{"compound": "HfWCGe", "space_group": "No. 160", "system": "substitutional O on the C site (O_C), substitution level 1/7", "method": "DFT (r2SCAN)", "mean density of states in a window of roughly ±0.4 eV centred on EF [states/eV per atom]": 0.450}
{"compound": "Yb2Tl", "space_group": "P63/mmc", "method": "DFT (r2SCAN)", "E_f [eV atom⁻¹]": -0.41}
{"compound": "KBa", "space_group": "Pm-3m", "method": "optB88-vdW", "calculated electronic band gap [eV]": 0.00}
{"compound": "Cs3LuCl6", "space_group": "P21/c", "method": "DFT (PBE)", "total magnetic moment per atom [μB/atom]": 0.00}
{"compound": "rocksalt LiI", "system": "-2% axial strain in the [001] direction", "method": "DFT (PBEsol)", "energy relative to the unstrained structure [meV per atom]": 1.399, "σ (uniaxial, tension positive) [GPa]": -0.851}
{"compound": "ZrTiN2", "space_group": "P-6m2", "method": "DFT (PBEsol)", "E_f [eV atom⁻¹]": -1.80}
{"compound": "Heusler MgNi2In", "space_group": "No. 225", "method": "DFT (r2SCAN)", "mean density of states in a window of roughly ±0.2 eV centred on EF [states/eV per atom]": 0.590, "average vF [10⁵ m/s]": 5.683}
{"compound": "ordered Ga0.5Al0.5P", "space_group": "No. 160", "method": "DFT (r2SCAN)", "ρ_calc [g/cm^3]": 3.23, "energy above the lowest-energy combination of other phases [meV per atom]": 3}